Within QSGW, tetragonal ordered Mg0.5Zn0.5O in No. 115 (at 4.5 GPa) is found to have a calculated band gap of 5.70 eV. Experiment gives Mg0.5Zn0.5O (alloy) a band gap of 4.5 eV (film). monoclinic CsTlCuCl4 in No. 11 was studied in HSE, where its calculated band gap equals 2.00 eV.